DFT results

* yttrium orthoscandate in Ibca, no. 73: DD-RSH-CAM with spin-orbit coupling calculated smallest vertical gap relative to the band gap E_g, both from DD-RSH-CAM 0.02 eV
* LiAlSi₂As₄ in I4̄, no. 82: DD-RSH-CAM with spin-orbit coupling calculated smallest vertical gap relative to the band gap E_g, both from DD-RSH-CAM 0.00 eV
* LiVN₂ in Pna2₁, no. 33: DD-RSH-CAM calculated smallest vertical gap relative to the band gap E_g, both from DD-RSH-CAM 0.29 eV